| Crystal | Space group | System | Theory | Result |
|---|---|---|---|---|
| Ag2ZnSnS4 | I-4 | - | DFT-r2SCAN | formation enthalpy -0.50 eV/atom |
| Ca8AgIn2 | C2/m | - | DFT-r2SCAN | G 15.3 GPa; elastic modulus (E) 38.4 GPa; Poisson's ratio (μ) 0.26; calculated density 3.01 g/cc; K 25.6 GPa; A^U 0.80 |
| MgCoMnF6 | P-31c | - | r2SCAN+U | electric field gradient V_zz at Mg 0.48 ×10²¹ V/m²; Mg-site field-gradient asymmetry parameter 0.00; Mg quadrupolar coupling magnitude 2.29 MHz; frequency of the uppermost Mg NQR line 0.688 MHz; electric field gradient V_zz at Co 9.74 ×10²¹ V/m²; Co-site field-gradient asymmetry parameter 0.00 |
| Al2S2ClBr | Cm | -1.2% biaxial strain in the (010) plane | r2SCAN+D3(BJ) | strain energy 0.706 meV atom⁻¹; mean in-plane normal stress in the tension-positive convention -0.395 GPa |
| ordered AgInTe0.5Se1.5 | C2, #5 | In-site Mg | DFT-HSE06 | (0/−1) thermodynamic transition level above the valence band edge 0.05 eV; (0/−1) thermodynamic transition level below the conduction band edge 0.88 eV |
| ordered Hf0.25Zr0.75N | R-3m, #166 | (0001) surface, outermost layer half a plane of Hf, subsurface N | DFT-r2SCAN | isotropic surface stress f (tensile positive) 0.3 N/m |
| lanthanum orthoantimonate (LaSbO4) | C2/c, #15 | - | DFT-r2SCAN | vibrational free energy at 50 K 64 meV atom⁻¹; vibrational free energy at 100 K 62 meV atom⁻¹; vibrational free energy at 200 K 53 meV atom⁻¹; vibrational free energy at 298 K 36 meV atom⁻¹; vibrational free energy at 600 K -53 meV atom⁻¹; vibrational free energy at 1000 K -226 meV atom⁻¹ |
| CdPb4S5 | I4/mmm, #139 | - | evGW@r2SCAN | theoretical minimum direct energy gap 1.350 eV |